Simulation summary

- Rb2S3 [Cmc21]: the study of doping limits (r²SCAN+rVV10, against HSE06's band edges) n-type doping limit below the conduction-band bottom 0.43 eV
- brannerite-type O6ThTi2: the study of doping limits (r²SCAN, against HSE06's band edges) n-type doping limit below the conduction-band bottom -0.15 eV, p-type doping limit above the valence-band top 1.78 eV